DFT results

r2SCAN run on Ag3Zn4Ga2 [P3m1] finished: abs. cross section per particle volume (small sphere in water, 400–700 nm) = 7.7 μm²/μm³, abs. cross section per particle volume (small sphere in water, 700–1350 nm) = 1.8 μm²/μm³
r2SCAN run on orthorhombic ZrMoSi [Pnma, no. 62] finished: abs. cross section per particle volume (small sphere in water, 400–700 nm) = 11 μm²/μm³, abs. cross section per particle volume (small sphere in water, 700–1350 nm) = 4.7 μm²/μm³
r2SCAN run on hexagonal Ni5Ir [P-62m, no. 189] finished: abs. cross section per particle volume (small sphere in water, 400–700 nm) = 11 μm²/μm³, abs. cross section per particle volume (small sphere in water, 700–1350 nm) = 3.1 μm²/μm³
r2SCAN run on Ta3Sb [P4/mmm] finished: abs. cross section per particle volume (small sphere in water, 400–700 nm) = 11 μm²/μm³, abs. cross section per particle volume (small sphere in water, 700–1350 nm) = 4.2 μm²/μm³